| formula | space group | functional | lattice vibrational entropy at 50 K [J/(mol K)] | lattice vibrational entropy at 100 K [J/(mol K)] | lattice vibrational entropy at 200 K [J/(mol K)] | lattice vibrational entropy at 298 K [J/(mol K)] | lattice vibrational entropy at 600 K [J/(mol K)] | lattice vibrational entropy at 1000 K [J/(mol K)] |
|---|---|---|---|---|---|---|---|---|
| BaCu2CoSe4 | Ama2 | r2SCAN | 49.6 | 128.8 | 243.2 | 317.6 | 454.4 | 555.2 |
| Cr3BO6 | Pnma | r²SCAN+U | 2 | 15 | 64 | 118 | 252 | 369 |